We ran r2SCAN meta-GGA on LaRhGe3 (I4mm) and found that its formation energy is -0.80 eV/atom.

We ran r2SCAN meta-GGA on Zr2CoNi (Fm-3m, #225) and found that its formation energy is -0.30 eV/atom.

Experimentally, V5Ge3 (I4/mcm) has a formation enthalpy of -331.8 kJ/mol (tetragonal, 298 K). We ran r²SCAN+D4 on V5Ge3 (I4/mcm, #140) and found that its formation energy is -0.44 eV/atom.

When Sc2SbSe (R-3m, #166) is calculated with HSE06 hybrid DFT (remark: doubtful: it includes the strain energy of another functional's geometry), the formation energy is -1.43 eV/atom.

When Rh4ZnAl3 (Im-3m) is calculated with r2SCAN meta-GGA, the formation energy is -1.03 eV/atom.

When TiRe4N3 (P-6m2, #187) is calculated with r2SCAN meta-GGA, the formation energy is -0.51 eV/atom.

We ran DFT (PBEsol) on Ta5C3As2 (R-3m, #166) and found that its formation energy is -0.64 eV/atom.

When K2CaCeO4 (P2/m, #10) is calculated with r2SCAN meta-GGA, the formation energy is -2.79 eV/atom.

We ran HSE06+D3(BJ) on LaSBr (P4/nmm, #129) (remark: doubtful: it includes the strain energy of another functional's geometry) and found that its formation energy is -2.52 eV/atom.

When Rb2CuPtO4 (Amm2, #38) is calculated with r2SCAN meta-GGA, the formation energy is -1.04 eV/atom.

We ran HSE06 hybrid DFT on WGa (Cmcm) and found that its formation energy is 0.29 eV/atom.

We ran rMS-RPBEl on CaIrPtSi2 (P4/nmm) (remark: doubtful: it includes the strain energy of another functional's geometry) and found that its formation energy is -0.91 eV/atom.

When Ca6TiS8 (Fm-3m) is calculated with PET-OMat-S (machine-learned potential), the formation energy is -1.96 eV/atom.

When Th4N2Bi2SO (C222) is calculated with DFT (PBEsol), the formation energy is -1.73 eV/atom.

We ran r²SCAN+U on Ra3Fe3TaSi2O14 (P321, #150) and found that its formation energy is -2.77 eV/atom.

We ran BEEF-vdW on Nb4InZnC2 (P-6m2, #187) and found that its formation energy is -0.43 eV/atom.

When Gd2CuO4 (I4/mmm, #139) is calculated with PBE0, the formation energy is -2.73 eV/atom.

When RbCrV2O7 (P2/c) is calculated with r²SCAN+U, the formation energy is -2.40 eV/atom.

We ran r²SCAN+rVV10 on C37H18Cl12O6P2 (R3, #146) and found that its formation energy is -0.20 eV/atom.

We ran HSE06 hybrid DFT on Cu2MgSiS4 (I-42m, #121) and found that its formation energy is -0.86 eV/atom.

When Sc10B2Cl15 (P-1, #2) is calculated with r2SCAN meta-GGA, the formation energy is -2.04 eV/atom.

When CaCu4Sb2 (P42/mnm) is calculated with r2SCAN meta-GGA, the formation energy is -0.26 eV/atom.

We ran r2SCAN meta-GGA on BaZn(CO3)2 (R-3, #148) and found that its formation energy is -1.99 eV/atom.

When Ca2Ru12P7 (P-6, #174) is calculated with r2SCAN meta-GGA, the formation energy is -0.71 eV/atom.